Calculated properties

Task: estimate the r2SCAN+rVV10 shifted to the HSE06 gap result for UH2Br (space group No. 166).
Answer: refractive index in the long-wavelength limit 2.69, optical permittivity ε_opt 7.21, birefringence Δn at long wavelengths 0.397, birefringence at 589 nm 1.191 and threshold energy for direct absorption of 1 per micrometer 1.67 eV

Q: What does r2SCAN+rVV10 shifted to the HSE06 gap give for NpRa2S4 (space group No. 55)?
A: The refractive index in the long-wavelength limit is 2.23, the optical permittivity ε_opt is 4.97, the index of refraction at 589 nm is 2.35, the birefringence Δn at long wavelengths is 0.084, the birefringence at 589 nm is 0.142 and the threshold energy for direct absorption of 1 per micrometer is 2.54 eV.

Q: What does r2SCAN+rVV10 shifted to the HSE06 gap give for CdGdFrTe3 (space group No. 63)?
A: The refractive index in the long-wavelength limit is 2.53, the optical permittivity ε_opt is 6.40, the index of refraction at 589 nm is 2.81, the birefringence Δn at long wavelengths is 0.155, the birefringence at 589 nm is 0.241 and the threshold energy for direct absorption of 1 per micrometer is 2.44 eV.

Task: estimate the r2SCAN shifted to the HSE06 gap result for HTT lanthanum cuprate.
Answer: refractive index in the long-wavelength limit 2.23, optical permittivity ε_opt 4.97, index of refraction at 589 nm 2.34, birefringence Δn at long wavelengths 0.206, birefringence at 589 nm 0.315 and reciprocal dispersive power 12
Measurements on La2CuO4 (Cmce) find an electronic permittivity of 5.

Q: What does r2SCAN shifted to the HSE06 gap give for BaPdWO6 (space group P312)?
A: The refractive index in the long-wavelength limit is 2.23, the optical permittivity ε_opt is 4.96, the index of refraction at 589 nm is 2.35, the birefringence Δn at long wavelengths is 0.232, the birefringence at 589 nm is 0.288 and the reciprocal dispersive power is 12.

Task: estimate the r2SCAN shifted to the HSE06 gap result for Cs2ZnFe(CN)6 (space group Fm-3m).
Answer: refractive index in the long-wavelength limit 1.75, optical permittivity ε_opt 3.06, index of refraction at 589 nm 1.78, reciprocal dispersive power 41, threshold energy for direct absorption of 1 per micrometer 6.16 eV and theoretical offset of the absorption onset above the band gap 0.21 eV

Q: What does r2SCAN shifted to the HSE06 gap give for ZrCuNaSe2S (space group No. 12)?
A: The refractive index in the long-wavelength limit is 2.98, the optical permittivity ε_opt is 8.87, the index of refraction at 589 nm is 3.47, the birefringence Δn at long wavelengths is 0.549, the birefringence at 589 nm is 1.099 and the threshold energy for direct absorption of 1 per micrometer is 0.98 eV.

Q: What does r2SCAN+rVV10 shifted to the HSE06 gap give for YRbSe2 (space group No. 166)?
A: The refractive index in the long-wavelength limit is 2.24, the optical permittivity ε_opt is 5.03, the index of refraction at 589 nm is 2.37, the birefringence Δn at long wavelengths is 0.094, the birefringence at 589 nm is 0.129 and the reciprocal dispersive power is 12.

Task: estimate the r2SCAN+U+rVV10 shifted to the HSE06 gap result for KCdTiCl6 (space group C2/c).
Answer: refractive index in the long-wavelength limit 1.75, optical permittivity ε_opt 3.05, index of refraction at 589 nm 1.78, birefringence Δn at long wavelengths 0.031, birefringence at 589 nm 0.038 and reciprocal dispersive power 26

Task: estimate the r2SCAN shifted to the HSE06 gap result for MoTbB4 (space group No. 55).
Answer: refractive index in the long-wavelength limit 5.41, optical permittivity ε_opt 29.3, index of refraction at 589 nm 3.88, birefringence Δn at long wavelengths 0.536, birefringence at 589 nm 0.265 and threshold energy for direct absorption of 1 per micrometer 0.61 eV

Q: What does r2SCAN+U shifted to the HSE06 gap give for HfMn2Sr3O9 (space group No. 164)?
A: The refractive index in the long-wavelength limit is 2.27, the optical permittivity ε_opt is 5.14, the index of refraction at 589 nm is 2.38, the birefringence Δn at long wavelengths is 0.003, the birefringence at 589 nm is 0.003 and the reciprocal dispersive power is 14.

Q: What does r2SCAN+rVV10 shifted to the HSE06 gap give for AuSe6Cl2 (space group No. 2)?
A: The refractive index in the long-wavelength limit is 2.98, the optical permittivity ε_opt is 8.90, the index of refraction at 589 nm is 2.84, the birefringence Δn at long wavelengths is 0.965, the birefringence at 589 nm is 0.817 and the threshold energy for direct absorption of 1 per micrometer is 1.15 eV.